Simulation summary

Q: What does r2SCAN+rVV10 give for a-Si3Te5Se2 (remark: a learned potential made the glass)?
A: The density is 4.24 g/cm³.

Q: What does r2SCAN give for MnAl30SiO48 (P1)?
A: The density is 4.12 g/cm³, the energy above competing phases is 124 meV/atom and the cohesive energy is 6.29 eV/atom.

Q: What does r2SCAN give for TiRu3Be8 (P3m1)?
A: The density is 6.06 g/cm³, the energy above competing phases is 43 meV/atom, the cohesive energy is 4.96 eV/atom and the states at Fermi level is 0.39 per eV per atom.

Q: What does r2SCAN+rVV10 give for TaSb (Fm-3m) (treated as non-magnetic)?
A: The density is 11.42 g/cm³, the cohesive energy is 4.97 eV/atom and the states at Fermi level is 0.871 per eV per atom.

Q: What does r2SCAN give for Fe2Mn7 (P-62m)?
A: The density is 8.851 g/cm³, the mean distance to the nearest neighbour is 2.349 Å, the lattice constant a is 6.654 Å, the lattice constant c is 2.428 Å and the mean distance from the Mn site to its first shell of neighbours is 2.463 Å.

Q: What does r2SCAN give for Mg2ZnBN3 (P6_3/mmc)?
A: The density is 3.28 g/cm³, the energy above competing phases is 6 meV/atom and the cohesive energy is 4.50 eV/atom.

Task: estimate the r2SCAN+rVV10 result for amorphous Hf67Al18La15 oxide (remark: a learned potential made the glass).
Answer: density 8.004 g/cm³, Young's modulus 132.894 GPa, mean coordination of the cations 6.171, mean bond length 2.140 Å and formation energy -3.668 eV/atom

Q: What does r2SCAN give for CaZrO3 (R-3)?
A: The density is 4.36 g/cm³, the energy above competing phases is 17 meV/atom and the cohesive energy is 6.84 eV/atom.
In experiments on CaZrO3 (perovskite type, Pnma), the density is 4.621 g/cm³ (X-ray cell volume).

Task: estimate the r2SCAN result for Ac3P2S (Immm).
Answer: density 7.06 g/cm³, energy above competing phases -6 meV/atom, cohesive energy 5.38 eV/atom and states at Fermi level 0.28 per eV per atom

Q: What does r2SCAN+rVV10 give for Ag2HgGeTe4 (I-4)?
A: The density is 6.55 g/cm³, the energy above competing phases is 7 meV/atom and the cohesive energy is 2.73 eV/atom.

Task: estimate the r2SCAN result for Cu2ZnIn2Se3S2 (Cm).
Answer: density 5.264 g/cm³, mean distance to the nearest neighbour 2.381 Å, lattice constant a 20.85 Å, lattice constant b 4.027 Å, lattice constant c 5.645 Å and β of the conventional cell 105.7 °

Q: What does r2SCAN+rVV10 give for a-GeSbTe (atomic ratio Ge:Sb:Te = 35:25:40) (remark: a learned potential made the glass)?
A: The density is 5.690 g/cm³, the Young's modulus is 31.744 GPa, the mean coordination is 3.047, the mean bond length is 2.730 Å and the formation energy is 0.076 eV/atom.

Task: estimate the r2SCAN result for In5GeSe2S2 (C2/m).
Answer: density 6.157 g/cm³, mean distance to the nearest neighbour 2.787 Å, lattice constant a 12.80 Å, lattice constant b 5.696 Å, lattice constant c 9.069 Å and β of the conventional cell 134.9 °

Task: estimate the r2SCAN result for Pd5Cu (P4/mmm).
Answer: density 11.43 g/cm³, mean distance to the nearest neighbour 2.684 Å, lattice constant a 2.755 Å, lattice constant c 11.41 Å and mean distance from the Cu site to its 12 nearest neighbours 2.661 Å

Q: What does r2SCAN give for VNbC2 (Pmm2)?
A: The density is 6.676 g/cm³, the mean distance to the nearest neighbour is 2.164 Å, the lattice constant a is 2.766 Å, the lattice constant b is 2.956 Å, the lattice constant c is 5.106 Å and the mean distance from the V site to its 6 nearest neighbours is 2.150 Å.

Q: What does r2SCAN give for amorphous Co59Ni22Hf19 (remark: a learned potential made the glass)?
A: The density is 10.710 g/cm³ and the formation energy is -0.096 eV/atom.